Calculated properties

1. barium trimolybdate (space group P21/c): r2SCAN meta-GGA cell volume 776.7 Å³, number of formula units Z 4
2. CsDyCdSe3 (space group Cmcm): r2SCAN meta-GGA cell volume 767.3 Å³, number of atoms in the cell 24
3. CoPtCuAl5 (space group P4mm): r2SCAN meta-GGA cell volume (8 atoms) 110.5 Å³
4. BaHo4Si5O17 (space group P21/m): r2SCAN meta-GGA cell volume (54 atoms) 714.4 Å³, volume per atom 13.23 Å³
5. HfTa2Nb3C6 (space group P4/mmm): r²SCAN+D3(BJ)-ATM cell volume 135.8 Å³, number of atoms in the cell 12
6. SnSi4Ge5 (space group R3m): GGA-PBEsol cell volume (hexagonal axes) 677.1 Å³, number of formula units Z 3, volume per atom 22.57 Å³
7. scheelite-type lanthanum orthoarsenate: BEEF-vdW cell volume 331.6 Å³, number of formula units Z 4
8. Li2CaZnF6 (space group R3): r2SCAN meta-GGA cell volume (hexagonal axes, Z = 3) 332.4 Å³, volume per atom 11.08 Å³
9. ZrVW (space group Cmcm): GGA-PBE cell volume (24 atoms) 422.6 Å³, volume per atom 17.61 Å³
10. ScZn2Ge3 (space group Pmm2): r2SCAN meta-GGA cell volume (72 atoms) 1279 Å³
11. Ru4SnN2O (space group P-6m2): r2SCAN meta-GGA cell volume 96.15 Å³, number of atoms in the cell 8
12. B2 CoGa (space group Pm-3m): optB86b-vdW cell volume (Z = 1) 23.30 Å³
13. ordered Si0.625Ge0.375 (space group P-43m): DFT-LDA cell volume 165.0 Å³, number of atoms in the cell 8
14. cubic barium titanium oxide (space group Pm-3m): rigid-ion Morse (force field) cell volume 64.12 Å³, number of atoms in the cell 5, volume per atom 12.82 Å³
15. TaNb2Co9 (space group R-3m): r2SCAN meta-GGA cell volume (hexagonal axes) 427.3 Å³, number of formula units Z 3, volume per atom 11.87 Å³
16. ZnAl2SnN4 (space group Pm): PET-OMat-S (machine-learned potential) cell volume (Z = 1) 97.85 Å³
17. CsRbK2OI2 (space group I4mm): rSCAN cell volume 545.5 Å³, number of formula units Z 2
18. Ca3SnF2 (space group Cmcm): GGA-PBEsol cell volume 535.9 Å³, number of atoms in the cell 24
19. Ta3Fe (space group Pm-3n): HSE06 hybrid DFT cell volume 127.8 Å³, number of formula units Z 2
20. cubic perovskite cesium trifluorostannate: PET-OMat-S (machine-learned potential) cell volume 110.8 Å³, number of formula units Z 1
21. Co4ZnAl5 (space group P4/mmm): GGA-PBEsol cell volume (10 atoms) 119.3 Å³, volume per atom 11.93 Å³
22. β-polonium: optB88-vdW (remark: doubtful) cell volume (hexagonal axes, 3 atoms) 112.5 Å³
23. tungsten diarsenide (space group C2/m): r2SCAN meta-GGA cell volume 204.5 Å³, number of atoms in the cell 12
24. MgMnGe2N4 (space group Cm): GGA-PBEsol cell volume 209.0 Å³, number of formula units Z 2
25. SrC2N4H2 (space group C2/c): r²SCANh cell volume (36 atoms) 426.2 Å³
26. V5W11 (space group P4/mmm): r2SCAN meta-GGA cell volume (16 atoms) 240.3 Å³
27. CaCeBi2O6 (space group Pm): r2SCAN meta-GGA cell volume (10 atoms) 169.3 Å³
28. LiO (space group P42/mnm): GGA-PBEsol cell volume (8 atoms) 77.30 Å³
29. In2NSb (space group P-4m2): PET-MAD-S 1.6 (machine-learned potential) cell volume 95.20 Å³, number of formula units Z 1
30. Ta2TiC3 (space group Immm): GGA-PBEsol cell volume 127.7 Å³, number of formula units Z 2
31. caesium hexafluorotitanate (space group P-3m1): GGA-PBEsol cell volume (Z = 1) 163.0 Å³
32. MgTe (space group Pnnm): r2SCAN meta-GGA cell volume 277.6 Å³, number of formula units Z 4, volume per atom 34.70 Å³